Simulation summary

crystal & space group & method & result \\
\hline
ReCl$_3$ & R-3m & PBE+D3 & unit cell volume (hexagonal axes) 1860 Å³; number of formula units Z 18; volume per atom 25.83 Å³ \\
Mg$_3$STe$_2$ & Imm2 & PET-OMat-S+D3(BJ) (machine-learned potential) & unit cell volume (12 atoms) 346.7 Å³ \\
ZnTi$_2$O$_4$ & Fd-3m & MACE-MPA-0 (machine-learned potential) & unit cell volume 626.1 Å³; number of formula units Z 8 \\
Rb2NaZnF6 & Fm-3m & r2SCAN & unit cell volume 595.5 Å³; number of atoms in the cell 40; volume per atom 14.89 Å³ \\
corundum-type In2O3 & R-3c & PBE & unit cell volume (hexagonal axes) 397.3 Å³; number of formula units Z 6 \\
Mo$_2$RuNiSi$_2$ & Ima2 & PBEsol & unit cell volume (Z = 8) 720.7 Å³; volume per atom 15.02 Å³ \\
HfZrGe$_2$O$_8$ & I-4 & SevenNet-l3i5+D3(BJ) (machine-learned potential) & unit cell volume 252.9 Å³; number of atoms in the cell 24; volume per atom 10.54 Å³ \\
NbZn$_2$Ga & P4/mmm & PBEsol & unit cell volume 58.84 Å³; number of formula units Z 1 \\
Zn3CdAl2P2N8 & P1 & SG4 & unit cell volume 171.9 Å³; number of formula units Z 1; volume per atom 10.74 Å³ \\
Mn$_2$AlO$_2$F$_3$ & Pnma & r2SCAN+U & unit cell volume (64 atoms) 748.8 Å³ \\
P2Se5 & Fdd2 & r2SCAN & unit cell volume 1983 Å³; number of atoms in the cell 56; volume per atom 35.42 Å³ \\
BaZnOS & Cmcm & r2SCANh & unit cell volume (16 atoms) 311.7 Å³ \\
Nb$_5$Pt$_2$ & I4/mmm & r2SCAN & unit cell volume (14 atoms) 243.0 Å³; volume per atom 17.36 Å³ \\
Cr$_3$N & P6$_3$22 & PET-OMat-S (machine-learned potential) & unit cell volume (8 atoms) 80.62 Å³ \\
BaCa$_2$CuF$_8$ & P-1 & r2SCAN+U & unit cell volume (12 atoms) 179.4 Å³ \\
W2ReS6 & P-6m2 & rVV10 & unit cell volume (Z = 1) 171.4 Å³ \\
PdAuSnSb & P3m1 & r2SCAN & unit cell volume (Z = 1) 87.08 Å³ \\
Ca$_2$SiTe$_4$ & P2$_1$/m & PBEsol & unit cell volume 429.6 Å³; number of atoms in the cell 14 \\
RbVTcO$_5$ & C2/c & r2SCAN+U & unit cell volume 454.4 Å³; number of formula units Z 4; volume per atom 14.20 Å³ \\
Ra3AsAtI2 & Pmmm & r2SCAN & unit cell volume 365.3 Å³; number of atoms in the cell 7 \\
BaAgBi & P6$_3$/mmc & PBE & unit cell volume 204.8 Å³; number of atoms in the cell 6 \\
BaTiO$_3$ & Amm2 & r2SCAN & unit cell volume 130.2 Å³; number of formula units Z 2; volume per atom 13.02 Å³ \\
Ti$_6$ZnSn & P-6m2 & r2SCAN & unit cell volume (8 atoms) 137.2 Å³ \\
YScTe2 & R3m & r2SCAN+rVV10 & unit cell volume (hexagonal axes, Z = 3) 324.7 Å³; volume per atom 27.06 Å³ \\